DFT results

CoBe4Al (F-43m) | PBE | total spin moment 0.00 μB per formula unit
MnTiSe2Br2 (Pmm2) | rev-vdW-DF2 (remark: another spin order may be lower) | magnetic moment 4.77 μB per formula unit
K2NiF4-type Sr2CoO4 | r2SCAN | net magnetic moment 2.01 μB per formula unit
BaTi2Se5 (P21/m) | r2SCAN+rVV10 | magnetic moment 0.00 μB per formula unit